Calculated properties

Au₂HfO₅ (space group P1)
functional: r2SCAN
density: 10.17 g/cm³
energy above competing phases: 66 meV/atom
cohesive energy: 4.88 eV/atom

Y5Co2Sb (space group Fmmm), 121Sb Mössbauer spectrum
functional: r2SCAN
isomer shift against InSb (Sb): 1.70 mm/s
quadrupole coupling (Sb): 1.61 mm/s
field gradient Vzz (Sb): -3.67 ×10²¹ V/m²
field gradient's asymmetry (Sb): 0.27